Simulation summary

Compound; Space group; System; Method; Work function Φ [eV]
CoReB (013) surface; #62; no spin; r2SCAN; 4.92
LiNiRhSb; P4/nmm; (113) surface, no spin; PBEsol; 4.11